Calculated properties

Compound	Symmetry	Case	Method	Surface formation energy [J m-2]
Ti6Ge2C	No. 164	(10-12)-oriented surface	r²SCAN	2.01